First-principles data

## MgZn2Ga3 [R-3m, no. 166]
r²SCAN results
width of the photon-energy range with hyperbolic dispersion: 0.00 eV
average interband dielectric loss factor ε″ over the 800–2500 nm band: 82

## Y5FeTe4 [I4/m, no. 87]
vdW-DF3-opt2 results
D(E) averaged from about 0.4 eV below to about 0.4 eV above EF: 0.659 states/eV per atom